DFT results

Compound	Symmetry	Method	Remark	Formation energy from the elements [eV per atom]
MgCdGe₂P₃As	P1, no. 1	HSE06	doubtful: it includes the strain energy of another functional's geometry	-0.3
Co₃Ta₂S₈	Pbam, no. 55	r2SCAN	-	-0.8
Ca₂AgAl₇	P4̄m2, no. 115	rev-vdW-DF2	-	-0.3
SnPbC2Si8	P1	AM05	doubtful: it includes the strain energy of another functional's geometry	0.3